DFT results

When Er on the Nd site in Er3 Nd1 S6 (P21/m) is calculated with r2SCAN with HSE06 band edges, the ZPL energy for electron capture by the +2 charge state is 1.42 eV. When ordered CeAs0.25P0.75 (Pmmm) is calculated with r2SCAN+rVV10, the saturation magnetization is 0.20 T and the spin polarization at E_F is 86 %. We ran r2SCAN + spin-orbit coupling on negative charge carriers (e⁻) in B6 O12 S1 Zn4 (I-43m) and found that its thermopower S with 1e+18 carriers/cm³ at 900 K is -551 μV K⁻¹, its thermopower S with 1e+19 carriers/cm³ at 900 K is -354 μV K⁻¹ and its thermopower S with 1e+20 carriers/cm³ at 900 K is -170 μV K⁻¹. When Ac1 Ge2 Li1 Pd2 (P-3m1) is calculated with r2SCAN, the 450 nm reflectance is 34 %, the 550 nm reflectance is 57 %, the 633 nm reflectance is 54 % and the 650 nm reflectance is 55 %. When C2 Cu1 N4 Sm1 (Pbcn) is calculated with r2SCAN, the volume is 15 Å^3/atom. We ran r2SCAN on Bi2 Cl1 Eu1 O4 (P4/mmm) (temperature: 300 K) and found that its κ-weighted median phonon group velocity for transport along the most conductive direction is 1.9 km/s and its median τ of heat-carrying phonons along the κ_max direction is 13 ps. When a (010)-oriented Al2 Ca2 Ga1 surface (C2/m) (8.9-Å-thick slab) is calculated with HSE06, the work function Φ is 3.5 eV. We ran r2SCAN on a (101)-oriented B1 C4 Na1 O8 surface (Cmcm) (terminated by a half-occupied layer of O over a half-occupied layer of O, a half-occupied layer of C, a half-occupied layer of NaB, a half-occupied layer of C, a half-occupied layer of O, a half-occupied layer of O and 2 O) and found that its surface energy σ is 0.1 J/m2.